DFT results

## C30H16Cl2CuN4O4 (P-1)
r2SCAN+rVV10 shifted to the HSE06 gap results
n(589 nm) at 44° from the a axis: 1.67
n (λ = 589 nm, E at 30° to c): 2.16
n(589 nm) at 22° from the b axis: 2.52

## a-B₂₁.₃Si₁₉.₆O₃₄.₉N₂₄.₂
r2SCAN results
remark: a learned potential made the glass
static relative permittivity: 4.937

## CePd2GeSi (I4mm)
r2SCAN results
mean atoms-in-molecules (AIM) charge on Ce: 1.60 e
mean atoms-in-molecules (AIM) charge on Pd: -0.69 e
mean atoms-in-molecules (AIM) charge on Ge: -0.37 e
mean atoms-in-molecules (AIM) charge on Si: 0.15 e

## CaNiSnO(PO4)2 (Pnma)
r2SCAN+U results
electron density-of-states effective mass: 0.58 m_e
effective density of states for electrons at room temperature: 1.1e+19 cm^-3
spacing of the two lowest conduction bands in the spin channel of the CBM: 0.37 eV
hole mass: 7.9 m_e
hole density-of-states effective mass: 9.7 m_e
effective DOS N_v (T = 300 K): 7.6e+20 cm^-3

## rhombohedral Po₃Bi₂ (R3̄m, no. 166), two-dimensional crystal, 3L
r2SCAN+D3(BJ) results
cleavage energy: 0.41 J/m2

## tetragonal Cu₃Sn (I4/mmm, no. 139)
r2SCAN results
remark: metallic, and in good metals electrons carry most of the heat
Wiedemann–Franz electronic thermal conductivity at room temperature: 130 W/mK
B/G: 2.99
longitudinal speed of sound: 4.47 km/s
S-wave velocity V_S: 2.15 km/s
average elastic wave velocity v_m: 2.41 km/s
θ_Debye: 298 K
amorphous limit of the lattice thermal conductivity: 0.84 W/mK

## Mn7AuN2 (P4/mmm)
r2SCAN results
E_form: -0.41 eV per atom

## CsCl-type NiAl, (100) surface, top layer a half-occupied layer of Ni, then Al
r2SCAN results
isotropic surface stress f (tensile positive): 2.1 N/m

## cubic Ti₂MoAu (Fm3̄m, no. 225)
PBEsol results
cell volume per atom: 15.6 Å³/atom

## tetragonal Ba₂SrFe₂O₆ (I4/mmm, no. 139), for T = 600 K
r2SCAN+U results
frequency at 50% cumulative lattice thermal conductivity for 100 nm grains: 70 1/cm
frequency at 90% cumulative lattice thermal conductivity for 100 nm grains: 336 1/cm

## A-type Gd₂O₃, 1s core orbital of oxygen
HSE06 results
electron binding energy with the valence band edge E_v taken as zero: 526.12 eV

## monoclinic BeCd₅S₄Se₂ (Cm, no. 8)
r2SCAN results
lowest optical-branch frequency at the BZ center (negative for an imaginary mode): 37.62 1/cm
average ε_∞: 5.645
zero-frequency electronic refractive index (directional average): 2.376

## cubic PtIn₈O₈ (Fm3̄m, no. 225), for T = 300 K
r2SCAN results
cubic-to-harmonic force ratio in percent at classical thermal displacements: 18
four-phonon percentage of the total scattering rate of heat-carrying phonons: 5
percentage of lattice thermal conductivity from wave-like tunnelling: 4

## 1L-CaFI/1L-cadmium iodide
HSE06 with r2SCAN's spin-orbit shift results
theoretical E_g(bottom layer): 3.12 eV
theoretical E_g(top layer): 5.25 eV

## hexagonal LiEu₄(CN₂)₃I₃ (P6₃/mmc, no. 194), (112̄1) surface, top layer N, then C (out of LiC₃) and N
r2SCAN results
electron work function: 3.04 eV

## hexagonal Zr₄InSnN₂ (P6̄m2, no. 187)
PET-OMat-S (machine-learned potential) results
lowest optical-branch frequency at the BZ center (negative for an imaginary mode): 62.21 1/cm

## Fm-3m K2PdCl6(110) on F-43m GaAs(110)
r2SCAN+rVV10 results
work of separation (WoS): 0.620 J/m2
closest atomic contact across the interface: 2.23 Å
interface dipole potential: 1.14 eV

## Ge2MoO7 (P21/c)
r2SCAN+rVV10 results
cell volume per atom: 10.2 Å³/atom

## trigonal VBrCl (P3m1, no. 156)
r2SCAN+U+rVV10 results
layer strain upon isolation from the bulk: 0.0 %
stacking period per layer in the parent crystal: 6.00 Å
shortest interlayer contact distance d_min: 3.75 Å

## Mg4CdS5 (P3m1)
r2SCAN results
⟨V_Bader⟩(Mg): 6.4 Å^3
⟨V_Bader⟩(Cd): 20.1 Å^3
⟨V_Bader⟩(S): 37.3 Å^3

## orthorhombic CsOH (Pnma, no. 62), hydrogen interstitial
r2SCAN with HSE06 band edges results
(+/-) level relative to the valence band maximum: 3.87 eV
(+/-) level's depth below the conduction band minimum: 1.56 eV

## monoclinic AgBO₂ (Cc, no. 9), free carriers (electrons)
HSE06+SOC results
thermoelectric power at 900 K and a carrier density of 1e+18 cm⁻³: -617 μV/K
thermoelectric power at 900 K and a carrier density of 1e+19 cm⁻³: -419 μV/K
thermoelectric power at 900 K and a carrier density of 1e+20 cm⁻³: -227 μV/K
thermoelectric power at 900 K and a carrier density of 1e+21 cm⁻³: -76 μV/K

## Te₂Se, two-dimensional crystal
rVV10 results
remark: doubtful
E_vac − E_CBM: 5.18 eV

## tetragonal V₅Si₂P (I4/mcm, no. 140)
r2SCAN results
nearest-neighbour spacing d(Si–Si): 2.30 Å
minimum V–Si interatomic distance: 2.38 Å
minimum V–P interatomic distance: 2.51 Å